Simulation summary

Mg2TiSn (space group P4/mmm) by r²SCAN → formation energy from the elements -0.20 eV atom⁻¹
scrutinyite (PbO2) by r²SCAN → formation energy from the elements -0.96 eV atom⁻¹; vs experiment: formation enthalpy -265.95 kJ/mol (α (columbite type))
Sr2Ca2Zn3Si5 (space group P-6m2) by r²SCAN → formation energy from the elements -0.49 eV atom⁻¹
Li2CaSnTe2Se2 (space group Fmm2) by PBEsol+SOC (remark: doubtful: it includes the strain energy of another functional's geometry) → formation energy from the elements -0.92 eV atom⁻¹
LuCuI4 (space group P-3) by HSE06 → formation energy from the elements -1.16 eV atom⁻¹
LaAu2Ge2 (space group I4/mmm) by MS2 → formation energy from the elements -0.66 eV atom⁻¹
Sc2H2IBr3 (space group P3m1) by RPA@r²SCAN → formation energy from the elements -1.47 eV atom⁻¹
LaNi4P3 (space group P4/mmm) by PBEsol → formation energy from the elements -0.84 eV atom⁻¹
MgHfN2 (space group P3m1) by PBEsol → formation energy from the elements -1.44 eV atom⁻¹
Y2TiCu6 (space group P6/mmm) by PBEsol → formation energy from the elements -0.08 eV atom⁻¹
Rb3Pd2O4 (space group Cmcm) by r²SCAN → formation energy from the elements -1.13 eV atom⁻¹
LuSbI6 (space group C2) by TPSS (remark: doubtful: it includes the strain energy of another functional's geometry) → formation energy from the elements -0.99 eV atom⁻¹
Pt2CoAl3 (space group P4/mmm) by OFR2 (remark: doubtful: it includes the strain energy of another functional's geometry) → formation energy from the elements -0.81 eV atom⁻¹
β-HfB2O5 by r²SCAN+rVV10, corrected for spin-orbit coupling → formation energy from the elements -3.10 eV atom⁻¹
RbNa2NbO4 (space group I-42m) by r²SCAN → formation energy from the elements -2.40 eV atom⁻¹
Fe2UI8 (space group C2/m) by r²SCAN+U+rVV10 → formation energy from the elements -0.66 eV atom⁻¹